alpha-GeSe, selenium-site vacancy by r2SCAN+rVV10 with HSE06 band edges -> luminescence band width at 300 K for capture of an electron by the defect with charge +2 0.33 eV
PaHIBr (space group R3m, no. 160) by r2SCAN+rVV10 -> density of states at the Fermi level with spin-orbit coupling 0.05 per eV per atom
CdSiP2 chalcopyrite by r2SCAN -> average electron effective mass 0.34 m₀
intermetallic Ba3Pd8Ag (space group R3m, no. 160) by r2SCAN -> free-carrier plasma frequency 2.47 eV, RMS Fermi velocity 3.09 ×10⁵ m/s, ρλ 26.4 ×10⁻¹⁶ Ω m², minimum plasma frequency 2.28 eV, highest plasma frequency ω_p in any direction 2.56 eV, ρλ along the most favorable axis 25.4 ×10⁻¹⁶ Ω m²